Simulation summary

compound, space group, theory, result, lab value
Os2B3, #194, DFT (r2SCAN), formation energy relative to the convex hull 0.0 meV atom⁻¹; atomization energy per atom 7.24 eV/atom; Fermi-level density of states 0.16 per eV per atom; Sommerfeld parameter γ from the bare DOS at EF 1.90 mJ/(mol K²); mass density 14.35 g cm⁻³; formation energy E_f calculated with spin–orbit coupling (SOC) -0.252 eV/atom, "density 14.48 g/cm³ (hexagonal, theoretical density)"
Mn8N, #139, DFT (r2SCAN), formation energy relative to the convex hull 14 meV atom⁻¹; atomization energy per atom 3.56 eV/atom; Fermi-level density of states 0.61 per eV per atom; Sommerfeld parameter γ from the bare DOS at EF 12.96 mJ/(mol K²); mass density 6.15 g cm⁻³, -